Simulation summary

Calculations on CoRhTeO6 in P-31c with r2SCAN yield an avg. spin mag. moment per Co (own + induced) of 3.99 μB. With r2SCAN, we obtain for NiAuO2 in R-3m an avg. spin mag. moment per Ni (own + induced) of 1.03 μB. With r²SCAN+U, we obtain for grattarolaite (Fe3O3(PO4)) in R3m an avg. spin mag. moment per Fe (own + induced) of 5 μB. Calculations on tetragonal LaFeNiSi2 in No. 119 with r2SCAN yield an avg. spin mag. moment per Fe (own + induced) of 2.4 μB. With r2SCAN, we obtain for monoclinic LiSr2Co2N3 in No. 15 (remark: With all its spins parallel, the crystal lies 114 meV per spin above this order in r2SCAN, which is far less than in the model. So its spins don't follow the model, and none of these values can be relied on) an avg. spin mag. moment per Co (own + induced) of 1.7 μB. Calculations on triclinic Ca2AgZnF8 in No. 2 with r2SCAN yield an avg. spin mag. moment per Ag (own + induced) of 1 μB. With r2SCAN, we obtain for C14 VBe2 in P63/mmc (remark: The state that began with all its spins parallel has moments of quite other sizes, and lies 0.43 meV per spin above this order in r2SCAN, which is far less than in the model. So its spins don't follow the model, and none of these values can be relied on) an avg. spin mag. moment per V (own + induced) of 0.81 μB. Calculations on tetragonal ZrV2Ga4 in No. 139 with r2SCAN (remark: The state that began with all its spins parallel has lost its moments, and lies 106 meV per spin above this order in r2SCAN, which is far less than parallel spins do in the model. So its spins don't follow the model, and none of these values can be relied on) yield an avg. spin mag. moment per V (own + induced) of 0.94 μB. With r2SCAN, we obtain for trigonal YCr2O6 in No. 162 an avg. spin mag. moment per Cr (own + induced) of 1.49 μB. Calculations on Ti2VCl6 in C2/m with r²SCAN+U+rVV10 yield an avg. spin mag. moment per Ti (own + induced) of 2 μB and an avg. spin mag. moment per V (own + induced) of 3 μB. With r2SCAN, we obtain for trigonal FeTa2S4 in No. 164 an avg. spin mag. moment per Fe (own + induced) of 3.37 μB. With r2SCAN, we obtain for K2SrOsO5 in Immm an avg. spin mag. moment per Os (own + induced) of 1.52 μB. Calculations on RbFe(SeO4)2 in P321 with r²SCAN+U yield an avg. spin mag. moment per Fe (own + induced) of 5 μB. With r²SCAN+U, we obtain for tetragonal K2MnV2O7 in No. 113 an avg. spin mag. moment per Mn (own + induced) of 5 μB. With r2SCAN, we obtain for rhombohedral NiTeF2 in No. 166 an avg. spin mag. moment per Ni (own + induced) of 1.99 μB. Calculations on rhombohedral Li2NiCoF6 in No. 146 with r²SCAN+U yield an avg. spin mag. moment per Ni (own + induced) of 2 μB and an avg. spin mag. moment per Co (own + induced) of 3 μB. Calculations on hexagonal La3NiAlS7 in No. 173 with r2SCAN yield an avg. spin mag. moment per Ni (own + induced) of 1.91 μB. With r²SCAN+U, we obtain for monoclinic FeSnF4 in No. 14 an avg. spin mag. moment per Fe (own + induced) of 4 μB. Calculations on monoclinic Zn2Mn(PO4)2 in No. 14 with r²SCAN+U yield an avg. spin mag. moment per Mn (own + induced) of 5 μB. With r2SCAN, we obtain for monoclinic AgZn3(CO3)4 in No. 5 an avg. spin mag. moment per Ag (own + induced) of 1 μB. Calculations on rhombohedral Hf2Co3Ir in No. 166 with r2SCAN yield an avg. spin mag. moment per Co (own + induced) of 1.35 μB. Calculations on tetragonal Ba2FeInO6 in No. 123 with r2SCAN yield an avg. spin mag. moment per Fe (own + induced) of 3.45 μB. Calculations on GdY3S6 in P21/m with r2SCAN yield an avg. spin mag. moment per Gd (own + induced) of 7 μB. With r2SCAN, we obtain for cubic Pt2NiAl in No. 225 an avg. spin mag. moment per Ni (own + induced) of 0.41 μB. Calculations on monoclinic CrSn(SO4)2 in No. 12 with r²SCAN+U yield an avg. spin mag. moment per Cr (own + induced) of 4 μB. With r²SCAN+U, we obtain for monoclinic VBO3 in No. 11 an avg. spin mag. moment per V (own + induced) of 2 μB. With r²SCAN+U, we obtain for orthorhombic Na2CaVO(PO4)2 in No. 62 an avg. spin mag. moment per V (own + induced) of 1 μB. Calculations on monoclinic Tl2TcI2Cl4 in No. 12 with r²SCAN+rVV10 yield an avg. spin mag. moment per Tc (own + induced) of 3 μB. Calculations on RbCrS2 in R-3m with r2SCAN yield an avg. spin mag. moment per Cr (own + induced) of 3 μB. Calculations on trigonal Sr6Sn2N in No. 164 with r2SCAN yield an avg. spin mag. moment per Sr (own + induced) of 0.15 μB and an avg. spin mag. moment per N (own + induced) of 0.11 μB. With r²SCAN+rVV10, we obtain for triclinic KReH2Br8 in No. 2 an avg. spin mag. moment per Re (own + induced) of 2 μB. Calculations on triclinic CaCr2F12 in No. 2 with r²SCAN+U+rVV10 yield an avg. spin mag. moment per Cr (own + induced) of 1 μB.